Calculated properties

- CuC2N3 (space group Cmcm): HSE06+BSE binding energy of the first direct exciton 0.775 eV, lowest dipole-allowed exciton energy 3.301 eV, RI at 589 nm (incl. excitons) 2.264
- barium manganese tungsten oxide (BaMnWO6) (space group P312, #149): G0W0+BSE binding energy of the first direct exciton 1.427 eV, lowest dipole-allowed exciton energy 2.352 eV
- lanthanum aluminum titanium oxide (LaAlTiO5) (space group C2/c, #15), under biaxial strain of +3% in the (001) plane: HSE06+BSE (remark: doubtful) binding energy of the first direct exciton 0.927 eV, lowest dipole-allowed exciton energy 4.500 eV, RI at 589 nm (incl. excitons) 2.073
- HfSiO4 (space group P4/nbm): HSE06+BSE binding energy of the first direct exciton 0.852 eV, lowest dipole-allowed exciton energy 5.006 eV, RI at 589 nm (incl. excitons) 1.996
- AlB2N3 (space group Cmc21, #36): HSE06+BSE binding energy of the first direct exciton 0.443 eV, RI at 589 nm (incl. excitons) 2.163
- Sc2H2FBr3 (space group P3m1, #156): G0W0+BSE binding energy of the first direct exciton 0.582 eV, lowest dipole-allowed exciton energy 4.424 eV, RI at 589 nm (incl. excitons) 2.293
- SrHOF (space group P63mc, #186): HSE06+BSE binding energy of the first direct exciton 1.216 eV, lowest dipole-allowed exciton energy 5.387 eV, RI at 589 nm (incl. excitons) 1.642
- magnesium metagermanate (MgGeO3) (space group P21/m, #11), ε_[010] = +1.5%, uniaxial: HSE06+BSE binding energy of the first direct exciton 0.738 eV, lowest dipole-allowed exciton energy 4.498 eV, RI at 589 nm (incl. excitons) 1.811; vs measured: unstrained MgGeO3 (phase not stated): refractive index 1.741 (at 589 nm, least principal value)
- BCl (space group P42/nmc), at 2 GPa: HSE06+BSE binding energy of the first direct exciton 1.958 eV, lowest dipole-allowed exciton energy 3.388 eV
- PCl2Br (space group P1, #1), keeping the AsCl2Br lattice: G0W0+BSE binding energy of the first direct exciton 0.995 eV, lowest dipole-allowed exciton energy 3.547 eV, RI at 589 nm (incl. excitons) 1.973
- rubidium yttrium indium sulfide (RbY2InS4) (space group P-6m2, #187): HSE06+BSE binding energy of the first direct exciton 0.408 eV, lowest dipole-allowed exciton energy 2.664 eV, RI at 589 nm (incl. excitons) 2.825
- thallium strontium fluoride (TlSrF3) (space group Pm-3m, #221): HSE06+BSE binding energy of the first direct exciton 1.117 eV, lowest dipole-allowed exciton energy 4.775 eV, strong-absorption onset (α = 10 μm⁻¹) 4.552 eV, power reflection coefficient at 589 nm 7.836 %, refractive index n (λ = 589 nm) 1.778
- ScCsGeBr6 (space group P312, #149), external pressure of 2 GPa: HSE06+BSE binding energy of the first direct exciton 0.864 eV, lowest dipole-allowed exciton energy 2.618 eV, RI at 589 nm (incl. excitons) 2.380
- anhydrite (anhydrous calcium sulfate): HSE06+BSE binding energy of the first direct exciton 1.523 eV, lowest dipole-allowed exciton energy 7.281 eV, RI at 589 nm (incl. excitons) 1.709; vs measured: refractive index 1.57 (anhydrite)
- CuNa5O2Te (space group P4/mmm, #123), +1.2% shear deformation between [100] and [001]: HSE06+BSE binding energy of the first direct exciton 1.676 eV
- silver tetracyanoborate (AgBC4N4) (space group P-43m, #215): HSE06+BSE binding energy of the first direct exciton 1.888 eV, lowest dipole-allowed exciton energy 4.371 eV, RI at 589 nm (incl. excitons) 1.658
- gallium orthoniobate (GaNbO4) (space group F-43m, #216): HSE06+BSE binding energy of the first direct exciton 2.475 eV, lowest dipole-allowed exciton energy 4.343 eV, RI at 589 nm (incl. excitons) 1.712
- calcium lanthanum oxide (CaLa2O4) (space group Fd-3m, #227): HSE06+BSE (remark: doubtful) binding energy of the first direct exciton 0.593 eV, RI at 589 nm (incl. excitons) 2.003
- lanthanum lutetium aluminum oxide (La2LuAlO6) (space group R-3, #148): HSE06+BSE (remark: doubtful) binding energy of the first direct exciton 0.566 eV, lowest dipole-allowed exciton energy 5.601 eV, RI at 589 nm (incl. excitons) 2.128
- h-boron nitride, +4.5% shear deformation between [0001] and [1-100]: G0W0+BSE binding energy of the first direct exciton 0.694 eV, lowest dipole-allowed exciton energy 6.094 eV, RI at 589 nm (incl. excitons) 2.060; vs measured: unstrained BN (hexagonal, P63/mmc): exciton binding energy 130 meV, refractive index 1.8
- barium scandium tantalum oxide (Ba2ScTaO6) (space group Fm-3m, #225), keeping the Ba2FeTaO6 lattice: HSE06+BSE binding energy of the first direct exciton 0.583 eV, RI at 589 nm (incl. excitons) 2.201
- Cs3TaO2S2 (space group Imm2): HSE06+BSE binding energy of the first direct exciton 1.370 eV, lowest dipole-allowed exciton energy 2.872 eV, RI at 589 nm (incl. excitons) 1.908
- AsN2F5 (space group Immm, #71): G0W0+BSE binding energy of the first direct exciton 4.118 eV, lowest dipole-allowed exciton energy 7.583 eV, RI at 589 nm (incl. excitons) 1.342
- scheelite strontium tungsten oxide, ε_[110] = +1.5%, uniaxial: HSE06+BSE binding energy of the first direct exciton 1.797 eV, lowest dipole-allowed exciton energy 4.583 eV, RI at 589 nm (incl. excitons) 1.946; vs measured: unstrained SrWO4 (I41/a): refractive index 1.8618 (at 589 nm, in the basal plane)